Computed values

Within DFT (LDA), the zirconium vanadium oxide Zr3VO in Cmcm (no spin) (remark: doubtful: it includes the strain energy of another functional's geometry) is found to have an energy difference E − EFM (reference initialized as FM) of -72.51 meV per V atom.